DFT results

MgGeSb2 (I-42d), electrons by r²SCAN + spin-orbit coupling (remark: The undoped crystal's own electrons and holes change the coefficient by 10 μV/K or more up to 10¹⁸ per cm³ at 600 K and up to 10¹⁹ at 900 K, and the second set's often at heavier doping and lower temperature too. Those values hang on the gap, and on giving electrons and holes the same relaxation time. r2SCAN usually makes a gap too narrow. HSE06 gives these bands a gap of 0.87 eV) -> peak relaxation-time-normalized power factor at room temperature with S at least 100 μV K⁻¹ in absolute value 21 ×10¹⁰ W/(m K² s)